Calculated properties

[DFT (PBEsol)] Ca₃La₂ (C2/m): volume of the conventional unit cell (10 atoms) = 379.3 Å³, volume per atom = 37.93 Å³